Computed values

Calculations on CCdN$_2$ (C2/m) with HSE06 yield a unit cell volume of 107.4 Å³ and a number of formula units Z of 2.